First-principles data

r2SCAN+U predicts that SnMnSr2O6 (space group Fm-3m, No. 225) has a unit cell volume (40 atoms) of 484.8 Å³.

PBE+U gives Ti2PbCaO6 (space group I4mm, No. 107) a unit cell volume (Z = 2) of 268.9 Å³.